First-principles data

trigonal Br2GeTb2 (space group P-3m1) / r2SCAN+rVV10 (remark: 4f levels left out) / formation energy relative to the convex hull 0.0 meV atom⁻¹ / crystal density 6.33 g cm⁻³
rhombohedral Ac3Na4S8Sb (space group R-3m) / r2SCAN+rVV10 / formation energy relative to the convex hull 40 meV atom⁻¹ / cohesive energy (E_coh) 4.47 eV atom⁻¹ / crystal density 4.62 g cm⁻³ / formation energy with SOC -1.751 eV atom⁻¹
TiCrRuAl (space group F-43m) / r2SCAN / formation energy relative to the convex hull 0.0 meV atom⁻¹ / cohesive energy (E_coh) 5.12 eV atom⁻¹ / crystal density 6.67 g cm⁻³
monoclinic La2MnNiO6 (space group C2/m) / r2SCAN+U / formation energy relative to the convex hull 0.0 meV atom⁻¹ / crystal density 6.95 g cm⁻³
orthorhombic Ag5Br2S4Sb (space group Amm2) / r2SCAN / formation energy relative to the convex hull 7 meV atom⁻¹ / cohesive energy (E_coh) 2.89 eV atom⁻¹ / crystal density 5.45 g cm⁻³ / formation energy with SOC -0.269 eV atom⁻¹
Rb2K2BeAs2 (space group R-3m) / r2SCAN+rVV10 / formation energy relative to the convex hull 2 meV atom⁻¹ / cohesive energy (E_coh) 2.47 eV atom⁻¹ / crystal density 2.70 g cm⁻³
orthorhombic CuS2Tm (space group Pnma) / r2SCAN (remark: 4f levels left out) / formation energy relative to the convex hull 0.0 meV atom⁻¹ / crystal density 6.17 g cm⁻³
orthorhombic KO6PaU (space group Imma) / r2SCAN / formation energy relative to the convex hull 99 meV atom⁻¹ / cohesive energy (E_coh) 6.58 eV atom⁻¹ / crystal density 5.60 g cm⁻³ / formation energy with SOC -3.319 eV atom⁻¹
orthorhombic Ba2MgS3 (space group Pnma) / r2SCAN+rVV10 / formation energy relative to the convex hull 13 meV atom⁻¹ / cohesive energy (E_coh) 4.77 eV atom⁻¹ / crystal density 3.97 g cm⁻³
cubic F6FeFr2Rb (space group Fm-3m) / r2SCAN+U / formation energy relative to the convex hull 0.0 meV atom⁻¹ / crystal density 5.77 g cm⁻³ / formation energy with SOC -2.921 eV atom⁻¹
rhombohedral Sb2Se3 (space group R-3m) / r2SCAN+rVV10 / formation energy relative to the convex hull 17 meV atom⁻¹ / cohesive energy (E_coh) 3.01 eV atom⁻¹ / crystal density 5.87 g cm⁻³ / formation energy with SOC -0.263 eV atom⁻¹ [observed: Sb2Se3 (Pnma): cohesive energy 2.82 eV per atom (heats of formation), formation enthalpy -127.7 kJ/mol (298 K); Sb2Se3 (orthorhombic, Pnma): density 5.84 g/cm³]
hexagonal Au6Rb4S5 (space group P-62c) / r2SCAN+rVV10 / formation energy relative to the convex hull 0.0 meV atom⁻¹ / cohesive energy (E_coh) 3.49 eV atom⁻¹ / crystal density 6.70 g cm⁻³ / formation energy with SOC -0.700 eV atom⁻¹